Simulation summary

Ag3RhBr2F6 (C2/m, no. 12); DFT-r2SCAN; energy above hull 0.0 meV/atom; cohesive energy 3.08 eV/atom; states at Fermi level 0.37 per eV per atom; unenhanced Sommerfeld coefficient 10.4 mJ/(mol K²); density 5.63 g/cm³
Sr3Au2As4 (C2/m); r2SCAN+rVV10; energy above hull 79 meV/atom; cohesive energy 3.79 eV/atom; states at Fermi level 0.09 per eV per atom; unenhanced Sommerfeld coefficient 1.89 mJ/(mol K²); density 7.06 g/cm³; formation energy with spin-orbit coupling -0.942 eV/atom
Ta2NiB3 (Fmmm, no. 69); DFT-r2SCAN; energy above hull 71 meV/atom; cohesive energy 7.20 eV/atom; states at Fermi level 0.15 per eV per atom; unenhanced Sommerfeld coefficient 2.16 mJ/(mol K²); density 12.28 g/cm³; formation energy with spin-orbit coupling -0.670 eV/atom
FeNb2VSe10 (Pm, no. 6); r2SCAN+rVV10; energy above hull 10 meV/atom; cohesive energy 4.31 eV/atom; states at Fermi level 0.33 per eV per atom; unenhanced Sommerfeld coefficient 10.8 mJ/(mol K²); density 5.92 g/cm³
CePaCo2P2 (P-3m1, no. 164); DFT-r2SCAN; energy above hull 14 meV/atom; cohesive energy 5.55 eV/atom; states at Fermi level 0.44 per eV per atom; unenhanced Sommerfeld coefficient 6.24 mJ/(mol K²); density 8.99 g/cm³; formation energy with spin-orbit coupling -1.136 eV/atom
Sr2Ni7 (R-3m, no. 166); DFT-r2SCAN; energy above hull 64 meV/atom; cohesive energy 3.98 eV/atom; states at Fermi level 0.73 per eV per atom; unenhanced Sommerfeld coefficient 15.48 mJ/(mol K²); density 7.22 g/cm³
Y4SnTe4 (C2/m); r2SCAN+rVV10; energy above hull 8 meV/atom; cohesive energy 4.95 eV/atom; states at Fermi level 0.06 per eV per atom; unenhanced Sommerfeld coefficient 1.26 mJ/(mol K²); density 5.59 g/cm³; formation energy with spin-orbit coupling -1.515 eV/atom
Hf4IrAu (P4/mmm, no. 123); DFT-r2SCAN; energy above hull 50 meV/atom; cohesive energy 6.59 eV/atom; states at Fermi level 0.50 per eV per atom; unenhanced Sommerfeld coefficient 7.02 mJ/(mol K²); density 15.64 g/cm³; formation energy with spin-orbit coupling -0.596 eV/atom
Sr2CaGa2 (R-3m, no. 166); DFT-r2SCAN; energy above hull 55 meV/atom; cohesive energy 2.65 eV/atom; states at Fermi level 0.49 per eV per atom; unenhanced Sommerfeld coefficient 5.75 mJ/(mol K²); density 3.86 g/cm³
Ti8C3As2N3 (P-3m1); DFT-r2SCAN; energy above hull 69 meV/atom; cohesive energy 6.35 eV/atom; states at Fermi level 0.36 per eV per atom; unenhanced Sommerfeld coefficient 13.6 mJ/(mol K²); density 5.58 g/cm³
Zr3Ta2Ga3 (P63/mcm, no. 193); DFT-r2SCAN; energy above hull 3 meV/atom; cohesive energy 5.73 eV/atom; states at Fermi level 0.37 per eV per atom; unenhanced Sommerfeld coefficient 7.04 mJ/(mol K²); density 9.35 g/cm³; formation energy with spin-orbit coupling -0.543 eV/atom
Sc3Co2Ga9 (Immm, no. 71); DFT-r2SCAN; energy above hull 32 meV/atom; cohesive energy 3.85 eV/atom; states at Fermi level 0.19 per eV per atom; unenhanced Sommerfeld coefficient 6.4 mJ/(mol K²); density 6.63 g/cm³
MnRhPtCu (Pmmm); DFT-r2SCAN; energy above hull 55 meV/atom; cohesive energy 4.89 eV/atom; states at Fermi level 0.68 per eV per atom; unenhanced Sommerfeld coefficient 6.44 mJ/(mol K²); density 12.66 g/cm³; formation energy with spin-orbit coupling -0.326 eV/atom
YPtAl3 (Pnma, no. 62); DFT-r2SCAN; energy above hull 62 meV/atom; cohesive energy 5.00 eV/atom; states at Fermi level 0.35 per eV per atom; unenhanced Sommerfeld coefficient 4.15 mJ/(mol K²); density 6.43 g/cm³; formation energy with spin-orbit coupling -0.881 eV/atom
La5Al2Ge (I4/mcm, no. 140); DFT-r2SCAN; energy above hull 36 meV/atom; cohesive energy 4.33 eV/atom; states at Fermi level 0.79 per eV per atom; unenhanced Sommerfeld coefficient 14.88 mJ/(mol K²); density 5.69 g/cm³
MoPt9In2 (P4/mmm, no. 123); DFT-r2SCAN; energy above hull 0.0 meV/atom; cohesive energy 5.53 eV/atom; states at Fermi level 0.44 per eV per atom; unenhanced Sommerfeld coefficient 12.5 mJ/(mol K²); density 18.14 g/cm³; formation energy with spin-orbit coupling -0.373 eV/atom
Sr9In4N (I4/m, no. 87); DFT-r2SCAN; energy above hull 26 meV/atom; cohesive energy 2.67 eV/atom; states at Fermi level 0.82 per eV per atom; unenhanced Sommerfeld coefficient 27.0 mJ/(mol K²); density 4.12 g/cm³
MnPd5Cu6 (Immm, no. 71); DFT-r2SCAN; energy above hull 44 meV/atom; cohesive energy 4.09 eV/atom; states at Fermi level 0.29 per eV per atom; unenhanced Sommerfeld coefficient 8.3 mJ/(mol K²); density 10.1 g/cm³
Rh3Bi2S2 (R-3m, no. 166); DFT-r2SCAN; energy above hull 56 meV/atom; cohesive energy 4.21 eV/atom; states at Fermi level 0.47 per eV per atom; unenhanced Sommerfeld coefficient 7.70 mJ/(mol K²); density 9.72 g/cm³; formation energy with spin-orbit coupling -0.325 eV/atom
Y2RuRhZn (Imm2, no. 44); DFT-r2SCAN; energy above hull 12 meV/atom; cohesive energy 4.87 eV/atom; states at Fermi level 0.51 per eV per atom; unenhanced Sommerfeld coefficient 6.00 mJ/(mol K²); density 7.53 g/cm³
Zr32C31 (Pm-3m, no. 221); DFT-r2SCAN; energy above hull 0.0 meV/atom; cohesive energy 7.64 eV/atom; states at Fermi level 0.14 per eV per atom; unenhanced Sommerfeld coefficient 20.8 mJ/(mol K²); density 6.53 g/cm³
Ni15SnGe4 (P4/mmm, no. 123); DFT-r2SCAN; energy above hull 7 meV/atom; cohesive energy 4.64 eV/atom; states at Fermi level 0.46 per eV per atom; unenhanced Sommerfeld coefficient 21.6 mJ/(mol K²); density 9.45 g/cm³; formation energy with spin-orbit coupling -0.216 eV/atom
VMoCr2 (P4/mmm); DFT-r2SCAN; energy above hull 124 meV/atom; cohesive energy 4.26 eV/atom; states at Fermi level 0.44 per eV per atom; unenhanced Sommerfeld coefficient 4.16 mJ/(mol K²); density 7.87 g/cm³
NiPt3Al4 (R3, no. 146); DFT-r2SCAN; energy above hull 12 meV/atom; cohesive energy 5.50 eV/atom; states at Fermi level 0.17 per eV per atom; unenhanced Sommerfeld coefficient 3.20 mJ/(mol K²); density 11.17 g/cm³; formation energy with spin-orbit coupling -0.969 eV/atom
La2Pt4AgSb3 (P-4m2); DFT-r2SCAN; energy above hull 33 meV/atom; cohesive energy 5.02 eV/atom; states at Fermi level 0.38 per eV per atom; unenhanced Sommerfeld coefficient 8.9 mJ/(mol K²); density 11.35 g/cm³; formation energy with spin-orbit coupling -0.885 eV/atom
Sr2Ni5Ga4 (Fmmm, no. 69); DFT-r2SCAN; energy above hull 31 meV/atom; cohesive energy 3.86 eV/atom; states at Fermi level 0.52 per eV per atom; unenhanced Sommerfeld coefficient 13.4 mJ/(mol K²); density 6.62 g/cm³
ZnNiMnTe3 (P21/m, no. 11); r2SCAN+rVV10; energy above hull 75 meV/atom; cohesive energy 3.29 eV/atom; states at Fermi level 0.36 per eV per atom; unenhanced Sommerfeld coefficient 5.04 mJ/(mol K²); density 6.36 g/cm³; formation energy with spin-orbit coupling -0.357 eV/atom
Sc6SbP3S2 (C2/m); DFT-r2SCAN; energy above hull 46 meV/atom; cohesive energy 5.31 eV/atom; states at Fermi level 0.32 per eV per atom; unenhanced Sommerfeld coefficient 9.0 mJ/(mol K²); density 3.88 g/cm³; formation energy with spin-orbit coupling -1.746 eV/atom
Y2AgSi2 (C2/m); DFT-r2SCAN; energy above hull 40 meV/atom; cohesive energy 4.79 eV/atom; states at Fermi level 0.23 per eV per atom; unenhanced Sommerfeld coefficient 2.70 mJ/(mol K²); density 5.47 g/cm³
Y2Ni7Sn3 (Cmce, no. 64); DFT-r2SCAN; energy above hull 11 meV/atom; cohesive energy 4.62 eV/atom; states at Fermi level 0.78 per eV per atom; unenhanced Sommerfeld coefficient 22.0 mJ/(mol K²); density 8.27 g/cm³; formation energy with spin-orbit coupling -0.400 eV/atom
BaAg5 (P6/mmm); DFT-r2SCAN; energy above hull 0.0 meV/atom; cohesive energy 2.89 eV/atom; states at Fermi level 0.55 per eV per atom; unenhanced Sommerfeld coefficient 7.86 mJ/(mol K²); density 8.25 g/cm³
SrCaGa2 (Cmcm, no. 63); DFT-r2SCAN; energy above hull 43 meV/atom; cohesive energy 2.87 eV/atom; states at Fermi level 0.92 per eV per atom; unenhanced Sommerfeld coefficient 8.64 mJ/(mol K²); density 3.82 g/cm³